Computed values

Q: What does r2SCAN+rVV10 give for I-42d SiO2(100) on R3m GeTe(11-20)?
A: The minimum interfacial distance is 1.80 angstrom.